Computed values

K3AcU2Te6 [C2/m] | r2SCAN+rVV10 | formation energy: -1.42 eV per atom
KCdCO3H [P-6m2] | GGA-PBEsol | formation energy: -1.24 eV per atom
W2GaC [P6_3/mmc] | DFT-LDA (remark: doubtful: it includes the strain energy of another functional's geometry) | formation energy: 0.01 eV per atom
Cd2AuAlS4 [I-42m] | r²SCAN | formation energy: -0.76 eV per atom
Ta2NbSi2 [P4/mbm] | r²SCAN | formation energy: -0.62 eV per atom
LiY2AgS4 [P2/m] | r²SCAN | formation energy: -1.82 eV per atom
ScIrCoSn [F-43m] | r2SCAN+rVV10 (remark: doubtful: it includes the strain energy of another functional's geometry) | formation energy: -0.63 eV per atom
LuIn7Ga24O48 [Cm] | B3LYP | formation energy: -1.91 eV per atom
SbSI [P3m1] | optB86b-vdW | formation energy: -0.29 eV per atom; vs experiment: SbSI (phase not stated): formation enthalpy = -25.4 kcal/mol (vapour pressure measurement)
Ca4Au2O [P21/m] | GGA-PBEsol | formation energy: -1.24 eV per atom
Zn0.75Fe0.25Cr2O4 [Fd-3m], random-alloy phase | r2SCAN+U | formation energy: -2.24 eV per atom
Na2O2 [P-62m] | LAK | formation energy: -1.27 eV per atom; vs experiment: formation enthalpy = -504.6 kJ/mol, or -1.307 eV/atom (298 K)
L12 Cu3Ag [Pm-3m] | r²SCAN | formation energy: 0.09 eV per atom
Zr5Cu4Al [P4/mmm] | r²SCAN | formation energy: -0.18 eV per atom
Zn3Sc2Os [P4/mmm] | WC (remark: doubtful: it includes the strain energy of another functional's geometry) | formation energy: -0.31 eV per atom
YRhZn3 [P2_1/m] | r²SCAN | formation energy: -0.51 eV per atom
ZnAl2SnO6 [P-1] | r2SCAN+rVV10 | formation energy: -2.54 eV per atom
CaAl2S4 [P2/c] | r²SCAN | formation energy: -1.57 eV per atom
Ba2Pt7In12 [P-6] | r²SCAN | formation energy: -0.67 eV per atom
Hf2VN3 [P-3m1] | SevenNet-l3i5 (machine-learned potential) | formation energy: -1.50 eV per atom
KAgSbCl6 [C2] | PET-MAD-S 1.6 (machine-learned potential) | formation energy: -1.13 eV per atom
Nb2VMo [Fm-3m] | HSE | formation energy: -0.03 eV per atom
Ca3Pd8Sb [R3m] | r²SCAN | formation energy: -0.59 eV per atom
ordered Ga0.5Al0.5CrO3 [R3] | r2SCAN+U | formation energy: -2.56 eV per atom
Sc3ZnN [Pm-3m] | r²SCAN | formation energy: -1.12 eV per atom
KNa2P [Fm-3m] | RPA@r2SCAN | formation energy: -0.42 eV per atom
SrCa(O2)2 [C2] | r²SCAN | formation energy: -2.11 eV per atom
LaRhPtP [P4/nmm] | r²SCAN | formation energy: -1.16 eV per atom
Mn3ZnC2 [P63/mmc], spins ferromagnetic | GGA-PBEsol | formation energy: -0.06 eV per atom
Au2MnRhS4 [P2/c], 2 + 2 superlattice | optPBE-vdW (remark: doubtful: it includes the strain energy of another functional's geometry) | formation energy: -0.40 eV per atom
Ge6S5Se [C2/m] | PET-MAD-S 1.6 (machine-learned potential) | formation energy: -0.16 eV per atom
Ni2SnSb [Pmmn] | r²SCAN | formation energy: -0.25 eV per atom